formula  symmetry  system  experiment  method  result
Pr5Si3O9N3  P63/m, hexagonal  -  -  r2SCAN  density 5.36 g/cm³
B2AlN3  I-4m2, tetragonal  -  -  PBEsol  density 3.447 g/cm³; mean distance to the nearest neighbour 1.645 Å; lattice constant a 2.707 Å; lattice constant c 11.92 Å; mean distance from the B site to its 4 nearest neighbours 1.611 Å
intermetallic LaAlSn  P3m1, trigonal  -  -  r2SCAN  density 5.79 g/cm³; cohesive energy 4.28 eV/atom; states at Fermi level 0.091 per eV per atom
neodymium platinum antimonide (NdPtSb)  P63mc, hexagonal  -  -  r2SCAN  density 10.46 g/cm³; energy above competing phases 41 meV/atom; states at Fermi level 0.24 per eV per atom
manganese rhodium silicide (MnRhSi)  Ima2, orthorhombic  -  -  r2SCAN  density 7.49 g/cm³; energy above competing phases -82 meV/atom; cohesive energy 5.17 eV/atom; states at Fermi level 0.29 per eV per atom
TiNiCu  I4mm  -  -  r2SCAN  density 7.46 g/cm³; energy above competing phases -23 meV/atom; cohesive energy 4.72 eV/atom; states at Fermi level 0.43 per eV per atom
BaHF3  Pna21  -  BaHF3 (phase not stated): density 4.603 g/cm³  PBE  density 3.91 g/cm³; energy above competing phases 26 meV/atom; cohesive energy 4.51 eV/atom
LiReO4  R-3  -  LiReO4 (P-1): density 4.81 g/cm³  r²SCAN+rVV10  density 4.15 g/cm³; energy above competing phases 45 meV/atom; cohesive energy 5.45 eV/atom
lithium platinum phosphide (Li5Pt6P6)  Im-3m, cubic  -  -  r2SCAN  density 8.88 g/cm³; cohesive energy 4.38 eV/atom; states at Fermi level 0.106 per eV per atom
mercury scandium bromide (Hg2ScBr5)  C2/m, monoclinic  -  -  r²SCAN+D4  density 5.69 g/cm³
LiBe2B4  Immm  -  -  r2SCAN  density 2.07 g/cm³; energy above competing phases 227 meV/atom; cohesive energy 4.80 eV/atom; states at Fermi level 0.17 per eV per atom
radium barium iron oxide (RaBaFe2O5)  Immm, orthorhombic  -  -  r2SCAN  density 6.91 g/cm³; energy above competing phases 79 meV/atom; cohesive energy 5.21 eV/atom
magnesium cobalt germanide (MgCoGe)  Pnma, orthorhombic  -  -  r2SCAN  density 5.91 g/cm³; energy above competing phases 22 meV/atom; cohesive energy 3.63 eV/atom; states at Fermi level 0.58 per eV per atom
Na2CuAlP2  Ibam  -  -  vdW-DF3-opt2  density 3.07 g/cm³; energy above competing phases -11 meV/atom
barium magnesium chloride (Ba2MgCl6)  P-62m, hexagonal  -  -  r²SCAN+rVV10  density 3.77 g/cm³; energy above competing phases 134 meV/atom; cohesive energy 4.20 eV/atom
fluorite-type Ga2Pt  Fm-3m, cubic  (110) in-plane biaxial strain of -3%  -  PBEsol  density 10.98 g/cm³; mean distance to the nearest neighbour 2.525 Å; shortest distance from Ga to its first shell of neighbours 2.525 Å; longest distance from Ga to its first shell of neighbours 2.566 Å; strain normal to the (110) plane 3.700 %
europium magnesium germanide (EuMgGe)  Pnma, orthorhombic  -  -  r2SCAN  density 5.67 g/cm³; energy above competing phases -81 meV/atom; cohesive energy 3.25 eV/atom; states at Fermi level 0.41 per eV per atom
lutetium hafnium nitride (LuHfN2)  I41/amd, tetragonal  -  -  r2SCAN  density 12.92 g/cm³; energy above competing phases 25 meV/atom; cohesive energy 7.07 eV/atom; states at Fermi level 0.22 per eV per atom
NaPF6  R-3, rhombohedral  -  NaPF6 (cubic, Fm-3m): density 2.505 g/cm³  r2SCAN  density 2.77 g/cm³; energy above competing phases -126 meV/atom; cohesive energy 4.18 eV/atom
PrSiB3  I-4m2, tetragonal  treated as non-magnetic  -  PBE  density 5.04 g/cm³; states at Fermi level 0.22 per eV per atom
PbI2O6  Aea2, orthorhombic  -  PbI2O6 (phase not stated): density 6.5 g/cm³  PBE  density 6.02 g/cm³; energy above competing phases 6 meV/atom; cohesive energy 3.24 eV/atom
Cs2Po  P42/mnm, tetragonal  -  -  r²SCAN+rVV10  density 3.52 g/cm³; energy above competing phases 169 meV/atom; cohesive energy 2.30 eV/atom
LiCd2Te2F13  C2  -  -  r²SCAN+D4  density 4.68 g/cm³
intermetallic Hf5Ir3  P63/mcm, hexagonal  -  -  PBE  density 15.98 g/cm³; energy above competing phases 14 meV/atom; cohesive energy 7.53 eV/atom; states at Fermi level 1.00 per eV per atom
lithium copper iron oxide (LiCuFe4O8)  R3m, rhombohedral  -  -  r2SCAN  density 4.97 g/cm³; energy above competing phases 58 meV/atom; cohesive energy 4.87 eV/atom; states at Fermi level 0.25 per eV per atom
titanium manganese germanide (TiMnGe)  P-62m, hexagonal  treated as non-magnetic  -  r2SCAN  density 7.15 g/cm³; cohesive energy 4.33 eV/atom; states at Fermi level 0.39 per eV per atom
tin vanadium fluoride (SnVF8)  Cmmm, orthorhombic  -  -  r²SCAN+rVV10  density 4.39 g/cm³; energy above competing phases 6 meV/atom; cohesive energy 4.45 eV/atom
BeCs2SiS4  Fddd, orthorhombic  -  -  PBE  density 2.98 g/cm³; cohesive energy 3.91 eV/atom
NaRbB2Cl8  R-3m, rhombohedral  -  -  r²SCAN+rVV10  density 2.43 g/cm³; energy above competing phases 12 meV/atom; cohesive energy 3.64 eV/atom
strontium lead oxide (SrPbO2)  Fdd2, orthorhombic  -  -  rev-vdW-DF2  density 7.62 g/cm³; energy above competing phases 27 meV/atom
AcSI  Pnma, orthorhombic  -  -  r2SCAN  density 6.71 g/cm³; energy above competing phases 28 meV/atom; cohesive energy 4.82 eV/atom
rubidium magnesium phosphide (RbMgP)  P4/nmm, tetragonal  -  -  LAK  density 2.95 g/cm³; energy above competing phases -114 meV/atom